Bi12In3NiO28 [P1] | DFT-r2SCAN (remark: the magnetic order is undecided) | magnetic moment 1.00 μB per formula unit
Nb14VW [P4/mmm] | DFT-r2SCAN | net moment per formula unit 0.00 μB
Ag3GeInO5 [Cmcm] | DFT-r2SCAN | magnetic moment per formula unit 0.00 μB
Co2Fe2Ni7Pt [Pmm2] | DFT-PBE (remark: another spin order may be lower) | net magnetic moment 13.41 μB/formula unit
CoNiAl2 [P4/mmm] | SCAN | total magnetic moment 0.79 μB/formula unit
Fe3HfTa2 [P4/mmm] | DFT-PBEsol | net magnetic moment 1.86 μB per formula unit
BiLiSe2 [Fd-3m] | r2SCAN+rVV10 | net magnetic moment per formula unit 0.00 μB
CdLi2Pt [F-43m] | DFT-r2SCAN | total magnetic moment 0.00 μB per formula unit
Cu2N4SiSn3 [Pm] | r2SCAN+rVV10 | magnetic moment per formula unit 0.00 μB
S2V [R3] | r2SCAN+rVV10 (remark: the magnetic order is undecided) | net moment 0.22 μB per formula unit
AuCr3Ir2Zr6 [Cmmm] | DFT-HSE06 (remark: another spin order may be lower) | net moment per formula unit 4.33 μB
Rb2CaSi4 [P21/m] | DFT-r2SCAN | magnetic moment per formula unit 0.00 μB
In3La2Li [P6/mmm] | DFT-r2SCAN | total magnetic moment 0.81 μB per formula unit
Rb2TeCl4 [I4/mmm] | r2SCAN+rVV10 | net magnetic moment 0.00 μB per formula unit
Hf2NbTiO8 [P-42m] | r2SCAN+rVV10 (remark: another spin order may be lower) | magnetic moment per formula unit 1.00 μB
Gd2Ni [Pnma] | DFT-PBE | magnetic moment per formula unit 0.00 μB
KO5SiTa [P-3m1] | DFT-r2SCAN | total spin moment per formula unit 0.00 μB
Mn4O24P6Sr [P2_1] | r2SCAN+U | net magnetic moment 0.00 μB/formula unit
TlCuS [P4/nmm] | r2SCAN+rVV10 | total magnetic moment 0.00 μB/formula unit
As2Mg2Zn [P3m1] | r2SCAN+rVV10 | total spin moment 0.00 μB/formula unit
PrMnSi [P4/nmm] | DFT-r2SCAN (remark: other calculations of this phase find no net moment) | total spin moment 6.82 μB/formula unit
CuMn3 [Pmmn] | DFT-r2SCAN (remark: doubtful; another spin order may be lower) | total magnetic moment per formula unit 3.05 μB
HfLu3O12V4 [Pm] | DFT-r2SCAN | net magnetic moment 0.00 μB per formula unit
FeCo4Ni2Pd [Pm] | DFT-r2SCAN (remark: another spin order may be lower) | net magnetic moment 12.05 μB per formula unit